DFT results

Cs2LiRuCl6 (P-3m1), at 300 K; r²SCAN+rVV10; median phonon mean free path for heat conduction: 11 nm; median phonon group velocity (heat-carrying modes): 1.7 km/s; median phonon scattering time for heat-carrying modes: 6.0 ps
HfNbV (Imma); r²SCAN with spin–orbit coupling; m$_{L}$(V) with spins along the c direction: -0.040 Bohr magnetons
C17H14ClFN2O (P-1); r²SCAN+rVV10; shortest C–H bond length: 1.08 angstrom; shortest C–O bond length: 1.23 angstrom; shortest C–N bond length: 1.29 angstrom; shortest C–F bond length: 1.35 angstrom; shortest C–C bond length: 1.38 angstrom; shortest C–Cl bond length: 1.74 angstrom
Mn2CoPt (P4/mmm); r2SCAN; saturation magnetization: 1.98 T; spin polarization at the Fermi level: 77 %